{"formula": "rhombohedral In2 Se1 Te1", "sg": "R3m", "case": "nanosheet, 1 layer thick", "xc": "r²SCAN+D3(BJ)", "cleavage energy Ecl [J m-2]": 0.25}
{"formula": "monoclinic Mo1 S1 Te1", "sg": "Cm", "case": "nanosheet, 2-layer", "xc": "PBE+D3(BJ)", "cleavage energy Ecl [J m-2]": 0.56}
{"formula": "trigonal Hf1 Se1 Te1", "sg": "P3m1", "case": "nanosheet, 4-layer", "xc": "PBE+D3(BJ)", "cleavage energy Ecl [J m-2]": 0.48}
{"formula": "SnPtS2Se2", "sg": "P2/m", "case": "sheet, 3 layers", "xc": "r²SCAN+rVV10", "cleavage energy Ecl [J m-2]": 0.31}